First-principles data

formula, space group, functional, superconducting gap Δ [meV], superconducting gap spread [%], London penetration depth λ_L [nm], ξ [nm], Sommerfeld constant γ including the electron-phonon factor (1 + λ) [mJ/(K² mol of formula units)], N_↑(E_F) + N_↓(E_F) [per eV per atom], observed
hexagonal V2GeC, P63/mmc, r2SCAN, 0.30, 81, 58, 160, 9.5, 0.68, "Sommerfeld coefficient = 19 mJ/(mol K²) (MAX phase, low-temperature heat capacity)"